## CoPd₄Ni₄ [I4/mmm]
hybrid DFT (HSE06) results
magnetization M: 0.81 Bohr magnetons per atom

## Sr₄La₂MgRu₂O₁₂ [P4/nmm]
DFT (r2SCAN) results
magnetization M: 0.19 Bohr magnetons per atom

## Cu(HSeO₃)₂ [P2₁/c]
r2SCAN+rVV10 results
magnetization M: 0.00 Bohr magnetons per atom

## Rb₂K₁₂Se₇ [R3̄]
DFT (r2SCAN) results
magnetization M: 0.00 Bohr magnetons per atom

## FeS [P6̄m2], at 6 gigapascals
DFT (r2SCAN) results
remark: not the ground state
magnetization M: 1.87 Bohr magnetons per atom

## Mn₃Ir [P6₃/mmc]
DFT (r2SCAN) results
magnetization M: 1.00 Bohr magnetons per atom

## BaZnNiF₇ [P2₁/c]
r2SCAN+U results
magnetization M: 0.10 Bohr magnetons per atom

## Co₄Ga₃Ge [P4/mmm]
AM05 results
magnetization M: 0.18 Bohr magnetons per atom

## Mg2ThS4 [Imma]
DFT (r2SCAN) results
magnetization M: 0.00 Bohr magnetons per atom

## Ti₆In₂H [Fm3̄m]
DFT (r2SCAN) results
magnetization M: 0.00 Bohr magnetons per atom

## Zr₄Os₂N [Fd3̄m]
DFT (r2SCAN) results
magnetization M: 0.00 Bohr magnetons per atom

## Cs₃In₂Cl₉ [R3̄c]
hybrid DFT (HSE06) results
magnetization M: 0.00 Bohr magnetons per atom

## MgZnO₂ [Pmc2₁]
hybrid DFT (HSE06) results
magnetization M: 0.00 Bohr magnetons per atom

## Nb3W [Immm]
DFT (r2SCAN) results
magnetization M: 0.00 Bohr magnetons per atom

## Ga₂MoO₆ [Cmc2₁]
DFT (r2SCAN) results
magnetization M: 0.00 Bohr magnetons per atom

## NaMg₆GaO₈ [P4/mmm]
DFT (r2SCAN) results
magnetization M: 0.00 Bohr magnetons per atom